Simulation summary

| crystal | symmetry | case | functional | result |
|---|---|---|---|---|
| Ir1 Ni2 Pd1 Si2 | P4mm, no. 99 | - | vdW-DF-cx | density of states within about 0.4 eV of the Fermi level 0.403 states/eV per atom |
| Sb5 Se1 Y6 | C2/m, no. 12 | point defect N_i^{0}, 36-atom cell | vdW-DF-cx | density of states within about 0.4 eV of the Fermi level 0.211 states/eV per atom |
| Al1 Mg2 Ni1 | P63/mmc, no. 194 | - | HSE06 | density of states within about 0.4 eV of the Fermi level 0.286 states/eV per atom |
| Sr19LaPd8In4 | Cm | - | r²SCAN | density of states within about 0.4 eV of the Fermi level 0.543 states/eV per atom |
| CaNiCu4 | P-6m2 | neutral Ca interstitial, 36-atom cell | LDA | density of states within about 0.4 eV of the Fermi level 0.408 states/eV per atom |
| La1 Mo1 O4 | C2/c, no. 15 | - | LDA | density of states within about 0.4 eV of the Fermi level 0.613 states/eV per atom; largest spin moment on one atom 0.000 μB |
| Ag2 Li1 Sb2 Yb1 | P-3m1, no. 164 | - | HSE06 | density of states within about 0.4 eV of the Fermi level 0.350 states/eV per atom |
| Nb5Co | P4/mmm | - | BLYP | density of states within about 0.4 eV of the Fermi level 1.144 states/eV per atom |